First-principles data

crystal, symmetry, theory, "T_c (anisotropic Eliashberg, r2SCAN) [K]"
HfTi2TaN4, I4/mmm, anisotropic Eliashberg theory in r2SCAN, 23.7
LiSc₂O₃, Cmmm, anisotropic Eliashberg theory in r2SCAN, 3.8
Ti4ZnB4, Immm, anisotropic Eliashberg theory in r2SCAN, 0.0
Zr6PtPb, Pm-3, anisotropic Eliashberg theory in r2SCAN, 6.1